Calculations on lithium tantalate (LiTaO3) (space group P4mm) with r2SCAN yield an in-plane (ab) hole effective mass of 2.4 m₀ and a hole effective mass along the c axis of 1.1 m₀.
With r2SCAN+U, we obtain for Cs2U2O5F2 (space group C2/m) a hole effective mass along b of 14 m₀.
With r2SCAN+rVV10, we obtain for Ag2MgCl6 (space group P21/c) a hole effective mass along b of 2.2 m₀, a hole mass 11° off the a-axis of 5.5 m₀ and a valence-band hole effective mass at an angle of 11° to the reciprocal axis c* of 16 m₀.
Calculations on Hf3Sn2S8 (space group C2/m) with r2SCAN yield a valence-band hole effective mass at an angle of 11° to the reciprocal axis c* of 0.28 m₀, a hole mass 11° off the a-axis of 0.63 m₀ and a hole effective mass along b of 2.9 m₀.
With r2SCAN, we obtain for Na2SrCeS4 (space group P2/m) a valence-band hole effective mass at an angle of 14° to the reciprocal axis c* of 0.85 m₀, a hole effective mass along b of 3.5 m₀ and a hole mass 14° off the a-axis of 5.8 m₀.
Calculations on CaMn2(PO4)2 (space group C2/c) with r2SCAN+U yield a hole mass 8° off the a-axis of 24 m₀.
With r2SCAN, we obtain for CsPaPuO6 (space group Imma) a hole effective mass along the c axis of 9.2 m₀, a hole effective mass along a of 12 m₀ and a hole effective mass along b of 18 m₀.
Calculations on NaAuS4O14 (space group P21/c) with r2SCAN yield a hole mass 12° off the a-axis of 6.7 m₀, a hole effective mass along b of 13 m₀ and a valence-band hole effective mass at an angle of 12° to the reciprocal axis c* of 22 m₀.
With r2SCAN+U, we obtain for Ba2SrCr2O6 (space group I4/mmm) an in-plane (ab) hole effective mass of 2.7 m₀.
With r2SCAN, we obtain for RbScCr2O8 (space group P-3m1) an in-plane (ab) hole effective mass of 1.9 m₀ and a hole effective mass along the c axis of 49 m₀.
Calculations on magnesium tetraborate (MgB4O7) (space group Cmcm) with r2SCAN yield a hole effective mass along b of 1.1 m₀, a hole effective mass along the c axis of 2.4 m₀ and a hole effective mass along a of 2.9 m₀.
Calculations on potassium selenate (K2SeO4) (space group Pnma) with r2SCAN yield a hole effective mass along b of 5.2 m₀, a hole effective mass along a of 9.1 m₀ and a hole effective mass along the c axis of 12 m₀.
Calculations on RbKTiO3 (space group P21/m) with r2SCAN yield a hole effective mass along b of 1.2 m₀, a mh* at 10° from [101] of 8.9 m₀ and a mh* at 9° from [10−1] of 26 m₀.
Calculations on CaAl4Se7 (space group Pmn21) with r2SCAN+rVV10 yield a hole effective mass along the c axis of 0.86 m₀, a hole effective mass along b of 7.9 m₀ and a hole effective mass along a of 9.7 m₀.
With r2SCAN, we obtain for Pb3GeO5 (space group P21) a hole effective mass along the c axis of 0.99 m₀, a hole effective mass along b of 1.8 m₀ and a hole effective mass perpendicular to the bc plane of 8.5 m₀.
With r2SCAN+rVV10, we obtain for Ni(BrO4)2·6H2O (space group P-3) a hole effective mass along the c axis of 48 m₀.